With DFT-LDA, we obtain for Ca$_{2}$Au$_{2}$Pb (P4/mbm) a unit cell volume of 233.3 Å³, a number of formula units Z of 2 and a volume per atom of 23.33 Å³. With r²SCAN+rVV10, we obtain for V$_{5}$Cr (Cmmm) a unit cell volume (12 atoms) of 154.8 Å³ and a volume per atom of 12.90 Å³. Calculations on In$_{4}$Te$_{2}$Se$_{3}$ (C2/m) with r²SCAN+rVV10 yield a unit cell volume (Z = 2) of 485.8 Å³. Calculations on YHfZr$_{6}$Cu$_{4}$ (I4mm) with r²SCAN+SOC yield a unit cell volume of 473.1 Å³, a number of atoms in the cell of 24 and a volume per atom of 19.71 Å³. Calculations on Ru$_{2}$SiO$_{7}$ (P2$_{1}$) with r²SCAN+rVV10 yield a unit cell volume (Z = 2) of 239.6 Å³. With r²SCAN+rVV10, we obtain for K2C2O4 (Pbam) a unit cell volume (16 atoms) of 220.6 Å³. With PET-OMat-S (machine-learned potential), we obtain for La$_{2}$InGa$_{11}$ (Cm) a unit cell volume of 598.6 Å³ and a number of formula units Z of 2. With DFT (r2SCAN), we obtain for Pd (Fm-3m) a unit cell volume of 59.94 Å³ and a number of atoms in the cell of 4. With PET-OMAD-S (machine-learned potential), we obtain for chalcopyrite AgAlS2 (I-42d) a unit cell volume (16 atoms) of 331.1 Å³ and a volume per atom of 20.69 Å³. Calculations on HfZrTi2Nb4Ge4 (Amm2) with DFT (PBEsol) yield a unit cell volume of 415.5 Å³ and a number of atoms in the cell of 24. With DFT-LDA, we obtain for YF3 (Pm-3m) a unit cell volume (4 atoms) of 78.71 Å³. With DFT (r2SCAN), we obtain for KLi(N$_{3}$)$_{2}$ (I222) a unit cell volume of 237.1 Å³ and a number of formula units Z of 2.